Simulation summary

La5Ag4Sn (space group P4/mmm)
functional: r2SCAN
stiffness matrix element C11: 59.3 GPa
stiffness matrix element C12: 50.4 GPa
stiffness matrix element C13: 50.1 GPa
stiffness matrix element C33: 68.9 GPa
stiffness matrix element C44: 21.6 GPa
stiffness matrix element C66: 19.6 GPa

Pd(BF4)2 (space group C2/m)
functional: r2SCAN+rVV10
stiffness matrix element C11: 47.1 GPa
stiffness matrix element C12: 13.5 GPa
stiffness matrix element C13: 27.5 GPa
stiffness matrix element C22: 22.9 GPa
stiffness matrix element C23: 26.7 GPa
stiffness matrix element C33: 87.5 GPa

ordered Hf1.5Ti0.5InC (space group P3m1)
functional: r2SCAN
stiffness matrix element C11: 293 GPa
stiffness matrix element C12: 67.6 GPa
stiffness matrix element C13: 63.5 GPa
stiffness matrix element C33: 261 GPa
stiffness matrix element C44: 90.0 GPa
stiffness matrix element C14: 2.4 GPa

C18H12F4MnN2O6 (space group P-1)
functional: r2SCAN+rVV10
stiffness matrix element C24: -6.8 GPa
stiffness matrix element C25: -2.8 GPa
stiffness matrix element C26: 19.1 GPa
stiffness matrix element C34: -5.1 GPa
stiffness matrix element C35: -2.0 GPa
stiffness matrix element C36: 14.1 GPa

RhSiTe3 (space group R-3)
functional: r2SCAN+rVV10
stiffness matrix element C15: -6.0 GPa

MgSc2Zr3N6 (space group C2/m)
functional: r2SCAN
stiffness matrix element C11: 428 GPa
stiffness matrix element C12: 113 GPa
stiffness matrix element C13: 120 GPa
stiffness matrix element C22: 462 GPa
stiffness matrix element C23: 108 GPa
stiffness matrix element C33: 436 GPa

Co5Ni2 (space group C2/m)
functional: r2SCAN
stiffness matrix element C11: 363 GPa
stiffness matrix element C12: 182 GPa
stiffness matrix element C13: 115 GPa
stiffness matrix element C22: 287 GPa
stiffness matrix element C23: 189 GPa
stiffness matrix element C33: 363 GPa

RbAcSnS4 (space group P21/m)
functional: r2SCAN+rVV10
remark: elastically unstable
stiffness matrix element C11: 60.8 GPa
stiffness matrix element C12: 13.4 GPa
stiffness matrix element C13: 12.8 GPa
stiffness matrix element C22: 54.6 GPa
stiffness matrix element C23: 6.7 GPa
stiffness matrix element C33: 35.4 GPa

Mn3VS6 (space group R3)
functional: r2SCAN
stiffness matrix element C11: 139 GPa
stiffness matrix element C12: 71.1 GPa
stiffness matrix element C13: 63.4 GPa
stiffness matrix element C33: 136 GPa
stiffness matrix element C44: 41.4 GPa
stiffness matrix element C14: -2.0 GPa

TlPrP2S7 (space group P21/c)
functional: r2SCAN+rVV10
stiffness matrix element C46: 2.1 GPa

BaPdSn2Ge (space group I4mm)
functional: r2SCAN
stiffness matrix element C11: 106 GPa
stiffness matrix element C12: 41.3 GPa
stiffness matrix element C13: 47.5 GPa
stiffness matrix element C33: 107 GPa
stiffness matrix element C44: 37.5 GPa
stiffness matrix element C66: 32.2 GPa

Ba11Ta6S26 (space group P1)
functional: r2SCAN+rVV10
stiffness matrix element C11: 66.6 GPa
stiffness matrix element C12: 27.3 GPa
stiffness matrix element C13: 22.4 GPa
stiffness matrix element C22: 57.4 GPa
stiffness matrix element C23: 28.1 GPa
stiffness matrix element C33: 101 GPa

Ba8IrAu2 (space group C2/m)
functional: r2SCAN+rVV10
stiffness matrix element C46: 0.8 GPa

Nowotny–Juza LiZnN
functional: r2SCAN
stiffness matrix element C11: 299 GPa
stiffness matrix element C12: 44.1 GPa
stiffness matrix element C44: 78.4 GPa

LaNi2Al3 (space group Cmcm)
functional: r2SCAN
stiffness matrix element C11: 155 GPa
stiffness matrix element C12: 84.5 GPa
stiffness matrix element C13: 51.4 GPa
stiffness matrix element C22: 189 GPa
stiffness matrix element C23: 55.0 GPa
stiffness matrix element C33: 228 GPa

C10H12N2O2 (space group P-1)
functional: r2SCAN+rVV10
stiffness matrix element C44: 6.1 GPa
stiffness matrix element C55: 9.3 GPa
stiffness matrix element C66: 11.5 GPa
stiffness matrix element C14: -0.6 GPa
stiffness matrix element C15: 0.8 GPa
stiffness matrix element C16: -6.9 GPa